DFT results

* α-V₂O₅: PET-OMat-S+D3(BJ) (machine-learned potential) cell volume (14 atoms) 181.4 Å³, volume per atom 12.96 Å³
* Ba₂HfGeO₆ [P4/mmm]: SevenNet-l3i5 (machine-learned potential) cell volume (10 atoms) 137.7 Å³, volume per atom 13.77 Å³
* Fe₅Mn₃ [Im-3m]: DFT-PBE cell volume (16 atoms) 180.5 Å³, volume per atom 11.28 Å³
* Cu₂SnBi [P-6m2]: DFT-r2SCAN cell volume (Z = 1) 80.39 Å³, volume per atom 20.10 Å³